Calculated properties

1. tetragonal Ta$_3$W$_2$Au$_4$(110) surface [I4/mmm], slab: large: RPBE RPBE-calculated oxygen adsorption energy ΔE_O* -2.11 eV